We ran WC on a neutral Cu vacancy in a sheet of CuSO4 (24-atom cell) and found that its total magnetization of the cell is 1 μB and its maximum local spin moment is 0.549 μB.
When Cr substituting for Al in AlB2 (P6/mmm) (12.5% Cr) is calculated with optPBE-vdW (remark: doubtful), the total magnetization of the cell is 1.325 μB and the maximum local spin moment is 1.212 μB.
When Cu replacing Mg (CuMg) (4-fold site) in Mg2Ge3O8 (P63mc) (1 in every 4 substituted) is calculated with TASK, the total magnetization of the cell is 0.995 μB and the maximum local spin moment is 0.665 μB.
When Pb replacing In (PbIn) in a sheet of InSbSe3 (14.3% Pb substitution) is calculated with DFT-PBEsol, the total magnetization of the cell is 0.996 μB and the maximum local spin moment is 0.082 μB.
When P substituting for S (site 6 of 10) in ZrTi2Sn2S10 (P3m1) (1 in 30) is calculated with r2SCAN+rVV10 (remark: doubtful), the total magnetization of the cell is 0.990 μB and the maximum local spin moment is 0.285 μB.
We ran AM05 on P replacing C (PC) in TiSiC2 (P-4m2) (12.5% P substitution) (remark: doubtful) and found that its total magnetization of the cell is 0.003 μB and its maximum local spin moment is 0.001 μB.
We ran DD-RSH-CAM on In substituting for Zn in stannite Cu2ZnSiS4 (I-42m) (1 in 4) (remark: doubtful) and found that its total magnetization of the cell is 0.500 μB and its maximum local spin moment is 0.172 μB.
When a neutral vacancy on the Rh sublattice (VRh) in NiRhF6 (R-3) (32 atoms/cell) is calculated with PBEsol+SOC (remark: doubtful: the moment doesn't fit the electron count, so bands are partly filled on this k-mesh), the total magnetization of the cell is 8.265 μB, the maximum local spin moment is 1.693 μB and the maximum absolute site-resolved orbital moment m_orb is 0.132 μB.
We ran DFT-r2SCAN on Ge replacing Sb (GeSb) (site 2 of 3) in Ga5Al2P4Sb3 (Cm) (1 in every 9 substituted) (remark: doubtful) and found that its total magnetization of the cell is 0.351 μB and its maximum local spin moment is 0.037 μB.
We ran DFT-r2SCAN on Ga substituting for Mn in CaMn2Bi2 (P-3m1) (1 in 12) and found that its total magnetization of the cell is 5.939 μB and its maximum local spin moment is 4.504 μB.
We ran optB88-vdW on Mn replacing Ag (MnAg) in K2AgAs (Cmcm) (25% Mn substitution) and found that its total magnetization of the cell is 4 μB and its maximum local spin moment is 3.947 μB.
We ran DFT-PBEsol on Ir replacing Ag (IrAg) in chalcopyrite AgInSe2 (1 in every 8 substituted) (remark: doubtful: the moment doesn't fit the electron count, so bands are partly filled on this k-mesh) and found that its total magnetization of the cell is 0.815 μB and its maximum local spin moment is 0.342 μB.
When Zr substituting for Tl in PbTl2OsO6 (R-3) (1 in 6) is calculated with PBEsol+SOC (remark: doubtful: the moment doesn't fit the electron count, so bands are partly filled on this k-mesh), the total magnetization of the cell is 0.633 μB, the maximum local spin moment is 0.257 μB and the maximum absolute site-resolved orbital moment m_orb is 0.058 μB.
We ran DFT-HSE06 on vanadium replacing Al (6-fold site) in delta-Pd2Al3 (1 in every 18 substituted) (remark: doubtful) and found that its total magnetization of the cell is 2.923 μB.
When Cd replacing Al (CdAl) in BaAlBO3F2 (P-62c) (1 in every 6 substituted) is calculated with mBEEF, the total magnetization of the cell is 1 μB and the maximum local spin moment is 0.188 μB.
We ran DFT-PBEsol on Co replacing Cd (CoCd) in stannite-type Cu2CdSiTe4 (1 in every 4 substituted) (remark: doubtful: the moment doesn't fit the electron count, so bands are partly filled on this k-mesh) and found that its total magnetization of the cell is 2.778 μB and its maximum local spin moment is 1.854 μB.
We ran optB86b-vdW on Bi replacing Sn (BiSn) in Sr2SnO4 (P42/ncm) (1 in every 4 substituted) (remark: doubtful) and found that its total magnetization of the cell is 0.375 μB and its maximum local spin moment is 0.074 μB.
When P replacing Te (PTe) in Na3TeH (P63/mmc) (1 in every 6 substituted) is calculated with PBEsol+D3(BJ), the total magnetization of the cell is 1 μB and the maximum local spin moment is 0.625 μB.
We ran mBEEF on a neutral vacancy on the P sublattice (VP) (next to 4 Al) in InAl2N2P (Cm) (36 atoms/cell) and found that its total magnetization of the cell is 1 μB and its maximum local spin moment is 0.118 μB.
We ran HSE12s on a neutral vacancy on the Cr sublattice (VCr) in Ti2CrN3 (P-3m1) (48 atoms/cell) and found that its total magnetization of the cell is 15.23 μB and its maximum local spin moment is 2.583 μB.
We ran DFT-r2SCAN on Ag substituting for Ni (site 2 of 3) in Ba6Ni5O15 (R32) (1 in 5) and found that its total magnetization of the cell is 5.003 μB and its maximum local spin moment is 1.806 μB.
When Se substituting for Ag in delafossite AgInO2 (R-3m) (1 in 16) is calculated with OFR2, the total magnetization of the cell is 1 μB and the maximum local spin moment is 0.299 μB.
When Ti replacing In (TiIn) in InGaAl2P4 (Amm2) (1 in every 4 substituted) is calculated with HLE16, the total magnetization of the cell is 0.998 μB and the maximum local spin moment is 1.160 μB.
We ran DFT (LDA) on Ge replacing Ga (GeGa) (site 2 of 2) in MnGa2Se4 (I-4) (25% Ge substitution) and found that its total magnetization of the cell is 9.083 μB and its maximum local spin moment is 4.546 μB.
When Mo replacing Ga (MoGa) in 2H-GaAs (1 in every 18 substituted) is calculated with DFT-PBEsol, the total magnetization of the cell is 1 μB and the maximum local spin moment is 0.631 μB.
When Y replacing Hf (YHf) in ferroelectric orthorhombic HfO2 (25% Y substitution) is calculated with BEEF-vdW, the total magnetization of the cell is 1 μB and the maximum local spin moment is 0.243 μB.
We ran r2SCAN-L on a neutral vacancy on the O sublattice (VO) in SrTiO3 (R-3c) (40 atoms/cell) (remark: doubtful: the moment doesn't fit the electron count, so bands are partly filled on this k-mesh) and found that its total magnetization of the cell is 1.251 μB and its maximum local spin moment is 0.206 μB.
When neutral antisite Al on the As sublattice (AlAs) (site 4 of 7) in Al8As7Sb (Cm) (32 atoms/cell) is calculated with MS-B86bl (remark: doubtful: the moment doesn't fit the electron count, so bands are partly filled on this k-mesh), the total magnetization of the cell is 1.226 μB and the maximum local spin moment is 0.098 μB.
When Cu replacing Ga (CuGa) (3-fold site) in FeGa3 (P42/mnm) (1 in every 24 substituted) is calculated with r2SCAN+rVV10 (remark: doubtful), the total magnetization of the cell is 2 μB and the maximum local spin moment is 1.526 μB.
We ran DFT-PBEsol on Fe replacing Pd (FePd) (site 2 of 3) in vysotskite (PdS) (P42/m) (1 in every 16 substituted) (remark: doubtful) and found that its total magnetization of the cell is 2.074 μB.
We ran HLE17 on Ag substituting for Al in ScAlO3 perovskite (Pnma) (1 in 8) and found that its total magnetization of the cell is 2 μB and its maximum local spin moment is 0.651 μB.
We ran DFT-PBEsol on a neutral vacancy on the Sb sublattice (VSb) (site 3 of 3) in Ga6AlAs4Sb3 (Cm) (42 atoms/cell) (remark: doubtful) and found that its total magnetization of the cell is 0.178 μB and its maximum local spin moment is 0.018 μB.